Simulation summary

Crystal & Symmetry & Theory & Result \\
\hline
NaCu$_3$F$_7$ & C2/c & r2SCAN shifted to the HSE06 gap & refractive index at 589 nm (at 53° from a) 1.52; refractive index at 589 nm (along b) 1.54; refractive index at 589 nm (at 22° from c) 1.61 \\
C$_{40}$H$_{32}$N$_2$O$_2$ & C2 & r2SCAN+rVV10 shifted to the HSE06 gap & refractive index at 589 nm (at 39° from a) 1.80; refractive index at 589 nm (along b) 2.02; refractive index at 589 nm (at 48° from c) 2.06 \\
RbTcF$_8$ & P4/nmm & r2SCAN shifted to the HSE06 gap & refractive index at 589 nm (across c) 1.88; refractive index at 589 nm (along c) 1.84 \\
Cs2TaF7 & C2/c & r2SCAN shifted to the HSE06 gap & refractive index at 589 nm (at 18° from c) 1.51; refractive index at 589 nm (along b) 1.53; refractive index at 589 nm (at 60° from a) 1.54 \\
RbLuZnTe$_2$S & Cmcm & r2SCAN+rVV10 shifted to the HSE06 gap & refractive index at 589 nm (along a) 2.98; refractive index at 589 nm (along b) 2.63; refractive index at 589 nm (along c) 2.65 \\
Na$_2$AgSrF$_8$ & P-1 & r2SCAN shifted to the HSE06 gap & refractive index at 589 nm (at 37° from a) 1.97; refractive index at 589 nm (at 30° from b) 2.25; refractive index at 589 nm (nearly perpendicular to the ab plane) 2.90 \\
Ba(IO3)2 & C2/c & r2SCAN shifted to the HSE06 gap & refractive index at 589 nm (along b) 1.84; refractive index at 589 nm (at 20° from c) 1.89; refractive index at 589 nm (at 59° from a) 1.98 \\
Ba$_2$GdUO$_6$ & C2/m & r2SCAN+U shifted to the HSE06 gap & refractive index at 589 nm (along b) 2.03; refractive index at 589 nm (perpendicular to the bc plane) 2.03; refractive index at 589 nm (along c) 2.05 \\